First-principles data

We ran r2SCAN meta-GGA on a Ge10Rh4Tm5(111) slab (P4/mbm) and found that its surface energy γ is 1.40 J/m^2.

When an Al11O24SbSe2Sr8(100) slab (P-4) is calculated with r2SCAN meta-GGA (remark: perhaps lowered by a distortion), the surface energy γ is 1.00 J/m^2.

We ran r2SCAN+rVV10 on a Ge3La5(10-10) slab (P63/mcm) and found that its surface energy γ is 1.05 J/m^2.

When a Na2S4O6·2H2O(20-1) slab (C2) is calculated with r2SCAN+rVV10, the surface energy γ is 0.35 J/m^2.

We ran r2SCAN+U on the (010) surface of Mg4Mn5Te3O18 (P-1) and found that its surface energy γ is 1.10 J/m^2.

We ran r2SCAN meta-GGA on the (101) surface of MgGa2S4 (I-4) (remark: may be polar) and found that its surface energy γ is 0.61 J/m^2.

We ran r2SCAN meta-GGA on the (001) surface of YAuAl (Pnma) (ending in Y over Au) and found that its surface energy γ is 1.54 J/m^2.

When an As5ScY4(001) slab (I4/m) (8.5 Å film) is calculated with PET-OMat-S (machine-learned potential), the surface energy γ is 0.63 J/m^2.

When a CoPd5Ti2(110) slab (Cmcm) is calculated with DFT (PBEsol), the surface energy γ is 2.16 J/m^2.

When a Co2La3Zn2(20-1) slab (C2/m) (a half-occupied layer of La termination above LaZn) is calculated with r2SCAN meta-GGA, the surface energy γ is 0.89 J/m^2.

When a BeS3Si(100) slab (P42/mnm) is calculated with r2SCAN+rVV10, the surface energy γ is 0.45 J/m^2.

We ran r2SCAN meta-GGA on an AgCdMgSe4Tl(101) slab (P-42c) and found that its surface energy γ is 0.45 J/m^2.

When an ordered Sn0.25Ge0.25Si0.5(120) slab (Pna21) is calculated with r2SCAN meta-GGA, the surface energy γ is 0.98 J/m^2.

When a Ni6Ta7(0001) slab (R-3m) (no spin) is calculated with r2SCAN meta-GGA, the surface energy γ is 2.60 J/m^2.

We ran HSE06 hybrid DFT on the (10-10) surface of MgCuP (P-62m) (10.9 Å film) (remark: doubtful: it includes the strain energy of another functional's geometry) and found that its surface energy γ is 1.08 J/m^2.

When a BeFe2O4(201) slab (Pnma) is calculated with r2SCAN+U, the surface energy γ is 1.50 J/m^2.